Calculated properties

AgZnVO₄ (I4̄, No. 82), Sr replacing Ag
functional: r²SCAN with HSE06 band edges
remark: further charges may be stable
unpaired electron count at charge +1: 0.00
unpaired electron count at charge 0: 1

In2GaAlSe4 (C2), +4.5% biaxial strain in the (001) plane
functional: GGA-PBEsol
calculated energy gap: 1.2 eV